## TcK2RbO4 in I-42m
r2SCAN results
V_zz(Rb): 4.35 ×10²¹ V/m²
(V_xx − V_yy)/V_zz at the Rb site: 0.00
Rb NQCC (absolute value): 14.0 MHz
highest ν_NQR(Rb): 7.02 MHz
V_zz(K): 2.00 ×10²¹ V/m²
(V_xx − V_yy)/V_zz at the K site: 0.00